compound & symmetry & theory & real permittivity ε′ at 633 nm & imaginary part of the relative permittivity at 633 nm \\
\hline
monoclinic SrCaN & #11 & r²SCAN+rVV10 & 6.3 & 2.9 \\
Co3Be2Si & P-3m1 & r²SCAN & 1.8 & 19 \\
Pd3Sb2S2 & I213 & r²SCAN & -2.4 & 17 \\
monoclinic Rh$_{6}$Ir$_{2}$Pt & #12 & r²SCAN & -35 & 34 \\
NbV2Au2 & I4/mmm & r²SCAN & 6.3 & 30 \\
tetragonal Ca$_{2}$AuZn$_{3}$Al$_{4}$ & #115 & r²SCAN & -2.1 & 18 \\
tetragonal Ba$_{2}$AgAu$_{7}$ & #115 & r²SCAN & -5.6 & 9.5 \\
tetragonal NdCrAsO & #129 & r²SCAN & 5.9 & 5.5 \\